{"formula": "AcNi2As2", "sg": "Pnma, No. 62", "xc": "PBEsol", "formation energy [eV atom⁻¹]": -0.8}
{"formula": "(110) Ba2Sb surface", "sg": "I4/mmm, No. 139", "case": "a half-occupied layer of Ba termination above BaSb", "xc": "r2SCAN+rVV10", "vacuum work function [eV]": 2.0}
{"formula": "Tl4La3YS8", "sg": "R-3m, No. 166", "xc": "r2SCAN+rVV10", "electron effective mass [m0]": 1.30}
{"formula": "YAg2Ge2", "sg": "I4/mmm", "xc": "r2SCAN", "volume [A^3/atom]": 20}
{"formula": "FeRhF6", "sg": "R-3, No. 148", "case": "temp. 300 K", "xc": "r2SCAN+U", "frequency below which phonons contribute 50% of κL [cm⁻¹]": 73, "frequency below which phonons contribute 90% of κL [cm⁻¹]": 180}
{"formula": "GdRhAsO", "sg": "P4/nmm, No. 129", "xc": "r2SCAN", "volume [A^3/atom]": 17}
{"formula": "Tl2HgGeTe4", "sg": "I-42m, No. 121", "case": "hole carriers", "xc": "HSE06+SOC", "Seebeck coefficient (1e+18 cm⁻³ doping, 900 K) [uV/K]": -152, "Seebeck coefficient (1e+19 cm⁻³ doping, 900 K) [uV/K]": 29, "Seebeck coefficient (1e+20 cm⁻³ doping, 900 K) [uV/K]": 177, "Seebeck coefficient (1e+21 cm⁻³ doping, 900 K) [uV/K]": 89}
{"formula": "Ir4Ga3Al", "sg": "P4/mmm", "xc": "r2SCAN", "K0 [GPa]": 248}
{"formula": "La5ScAg4", "sg": "P4/mmm, No. 123", "xc": "r2SCAN", "D(EF) [per eV per atom]": 0.90}
{"formula": "hafnium titanate", "sg": "I4_1/amd, No. 141", "xc": "LDA", "volume [A^3/atom]": 12}
{"formula": "AuCu2SbS4", "sg": "I-42m, No. 121", "xc": "PET-MAD-S 1.6 (machine-learned potential)", "lowest zone-centre optic mode frequency (negative when imaginary) [cm⁻¹]": -32.88}
{"formula": "YCu3O3", "sg": "P4/nmm, No. 129", "xc": "r2SCAN", "site magnetic moment (max.) [μB]": 0.40, "Js [T]": 0.00, "Fermi-level spin polarization magnitude [%]": 0.00, "energy of the lowest non-ferromagnetic order relative to the ferromagnetic state [meV per magnetic atom]": -25}
{"formula": "ZrFe2 on top of AlGaN2 (10-10)", "xc": "r2SCAN with HSE06 band edges", "remark": "this method failed its lab check", "φBn [eV]": 1.76, "φBp [eV]": 2.42}
{"formula": "LaTaSi3", "case": "slab cut parallel to the (11-20) plane, ~9 Å thick, indexed on the ordered crystal's axes, outermost Si replaced by Ga", "xc": "rev-vdW-DF2", "vacuum work function [eV]": 4.5}
{"formula": "Ba2CaGa2As4", "sg": "C2/m, No. 12", "case": "temp. 600 K", "xc": "r2SCAN+rVV10", "a-axis lattice thermal conductivity of a single 100 nm grain [W m⁻¹ K⁻¹]": 0.67, "κL ∥ b (within one 100 nm grain) [W m⁻¹ K⁻¹]": 1.3, "single-grain lattice thermal conductivity κl (c axis, 100 nm grain) [W m⁻¹ K⁻¹]": 0.60}
{"formula": "SrHfPt", "sg": "P4/nmm, No. 129", "xc": "r2SCAN", "ε2^inter(3 eV)": 5.8, "ε2^inter(5 eV)": 7.6}